Computed values

Q: What does PET-OMat-S+D3(BJ) (machine-learned potential) give for MgCdTe2 in P3m1?
A: The conventional cell volume is 135.4 Å³ and the number of formula units Z is 1.

Task: estimate the DFT-r2SCAN result for Nb3In in P63/mmc.
Answer: conventional cell volume (Z = 2) 151.3 Å³

Q: What does DFT-r2SCAN give for ZnTi4N5 in I4/m?
A: The unit cell volume (20 atoms) is 191.2 Å³.

Q: What does PBEsol+SOC give for B2 PdCu in Pm-3m?
A: The volume of the unit cell (Z = 1) is 25.99 Å³ and the volume per atom is 12.99 Å³.

Task: estimate the DFT-r2SCAN result for Ti3Sb in Pm-3n.
Answer: unit cell volume (Z = 2) 143.4 Å³

Task: estimate the DFT-PBE result for Cd5STe4 in Cm.
Answer: unit cell volume (20 atoms) 681.8 Å³

Task: estimate the MACE-MPA-0 (machine-learned potential) result for Hf5Zr3Pt2Cu2 in Cm.
Answer: volume of the conventional unit cell 465.9 Å³ and number of formula units Z 2

Q: What does DFT-r2SCAN give for marcasite-type ruthenium dinitride?
A: The unit cell volume (6 atoms) is 53.86 Å³.

Q: What does DFT-PBE give for Zr4Ti3W5 in Amm2?
A: The unit-cell volume (Z = 2) is 447.8 Å³.

Q: What does DFT-r2SCAN give for Ag4Au3Ga2 in C2/m?
A: The cell volume (Z = 2) is 306.4 Å³.

Task: estimate the rSCAN result for sodium iron arsenide in P4/nmm.
Answer: volume of the unit cell 102.9 Å³, number of atoms in the cell 6 and volume per atom 17.14 Å³

Q: What does DFT-r2SCAN give for LiY2CI2 in P-3m1?
A: The volume of the conventional unit cell is 141.5 Å³ and the number of atoms in the cell is 6.

Q: What does DFT-r2SCAN give for Ca2Y2Hf4N7 in P3m1?
A: The volume of the unit cell is 209.4 Å³ and the number of atoms in the cell is 15.

Q: What does DFT-PBE give for HfMo2IrO8 in C2/m?
A: The volume of the conventional unit cell is 281.7 Å³ and the number of formula units Z is 2.

Task: estimate the DFT-r2SCAN result for TiRuZnSi in F-43m.
Answer: unit cell volume 216.6 Å³ and number of formula units Z 4

Q: What does DFT-r2SCAN give for ScFe2Si2 in Pbcm?
A: The unit cell volume (20 atoms) is 263.2 Å³.

Q: What does DFT-r2SCAN give for SrZn2 in I41/amd?
A: The unit cell volume is 303.8 Å³ and the number of formula units Z is 4.

Task: estimate the rev-vdW-DF2 result for HfPtS4 in C2/m.
Answer: unit cell volume (12 atoms) 247.6 Å³

Task: estimate the DFT-PBEsol result for Sr3MnFeO7 in I4mm.
Answer: conventional cell volume 285.9 Å³ and number of formula units Z 2

Task: estimate the DFT-r2SCAN result for orthorhombic calcium titanate.
Answer: unit cell volume 222.8 Å³ and number of formula units Z 4

Q: What does vdW-DF-C09 give for RuCu in Cmmm?
A: The cell volume is 51.50 Å³ and the number of atoms in the cell is 4.

Task: estimate the DFT-r2SCAN result for lithium orthovanadate in P2/c.
Answer: unit-cell volume 133.7 Å³ and number of atoms in the cell 16

Task: estimate the DFT-r2SCAN result for Al4P2AsSb in R3m.
Answer: volume of the unit cell (hexagonal axes) 556.1 Å³ and number of formula units Z 3

Task: estimate the RPBE result for beta-KBiSe2.
Answer: unit cell volume (hexagonal axes, Z = 3) 394.3 Å³